optPBE-vdW gives Ni4AuCo3 in Cm, no. 8 (remark: another spin order may be lower) a magnetic moment of 7.39 μB/formula unit.
DFT-r2SCAN gives AuCuTi2Si2 in Immm, no. 71 a magnetic moment of 0.00 μB/formula unit.
DFT-r2SCAN gives Ni2La2Sr2TlO9 in Fmm2, no. 42 a magnetic moment of 0.00 μB/formula unit.
HSE06+D3 gives Mg2ScAl5Te5S6 in R-3m a magnetic moment of 0.00 μB/formula unit.
DFT-r2SCAN gives NaOCN in R3m a magnetic moment of 0.00 μB/formula unit.
DFT-r2SCAN predicts that ZnPd3NiSr5 in Cmc21, no. 36 has a magnetic moment of 0.00 μB/formula unit.
DFT-r2SCAN predicts that MgZr2Ga2 in P4/mbm has a magnetic moment of 0.00 μB/formula unit.
DFT-r2SCAN gives FeCa3N3 in P63/m, no. 176 a magnetic moment of 0.00 μB/formula unit.